Calculated properties

AlOsTiV (space group F-43m) (double counting: fixed, kelvin: 600) was studied in r2SCAN+DMFT at 600 K with a fixed double counting, where its magnetic-ion character at the poorer band edge in DMFT, set to 0 if gapless or if a wide band determines the gap equals 0.00 %.

GaMn2Ni3 (space group C2/m) was studied in r2SCAN+DMFT at 600 K with a fixed double counting, where its magnetic-ion character at the poorer band edge in DMFT, set to 0 if gapless or if a wide band determines the gap equals 0.00 % and its average long-lived magnetic moment of the Mn atoms from DMFT equals 3.50 μB.

Within PBEsol+DMFT at 600 K, Cu5Na2O14Si4 (space group P-1) is found to have a magnetic-ion character at the poorer band edge in DMFT, set to 0 if gapless or if a wide band determines the gap of 46 %.

Within PBEsol+DMFT at 600 K with a fixed double counting, C3Mn5Mo (space group Cm) (double counting: fixed, bands: pbesol, kelvin: 600) is found to have a magnetic-ion character at the poorer band edge in DMFT, set to 0 if gapless or if a wide band determines the gap of 0.00 %.